Q: What does r2SCAN+rVV10 give for BaSrNi4 (Immm)?
A: The unit cell volume is 244.1 Å³ and the number of formula units Z is 2.